Simulation summary

Crystal; Symmetry; Method; Remark; Result
antiperovskite Y3TlC; -; PET-OMAD-S (machine-learned potential); -; "volume of the unit cell 114.8 Å³; number of formula units Z 1"
CuAlTe2; I-42d; vdW-DF-cx; -; "unit cell volume 446.2 Å³; number of formula units Z 4"
WO2; R3m; rev-vdW-DF2; -; "cell volume V (hexagonal axes) 104.1 Å³; number of formula units Z 3"
Sr2AuAs; R-3m; r2SCAN; -; conventional cell volume (hexagonal axes, Z = 3) 390.4 Å³
10H-SiC; P3m1; Vashishta (force field); -; "conventional cell volume 206.1 Å³; number of atoms in the cell 20"
monoclinic Cd3InCr8AsSe3S12; Pm; r2SCAN; -; unit cell volume (Z = 1) 566.4 Å³
tetragonal Ti3Cu2; I4/mmm; mBEEF; -; "unit cell volume 146.2 Å³; number of atoms in the cell 10"
monoclinic PbBi2O4; C2/m; r2SCAN+rVV10; doubtful: it relaxed to a cell whose proportions differ from the given one's by over 8%; conventional cell volume (14 atoms) 240.9 Å³
tetragonal Ti4TaCu3; P4/mmm; AM05; -; "unit cell volume (8 atoms) 117.3 Å³; volume per atom 14.66 Å³"
hexagonal HfCo6Ge6; P6/mmm; r2SCAN; -; volume of the conventional unit cell (Z = 1) 166.8 Å³
MgNi3B2; P6222; r2SCAN; -; conventional cell volume (18 atoms) 176.4 Å³
orthorhombic Y2Fe4SnSi3; Amm2; PBEsol; doubtful: it relaxed to a cell whose proportions differ from the given one's by over 8%; "unit cell volume 310.9 Å³; number of atoms in the cell 20"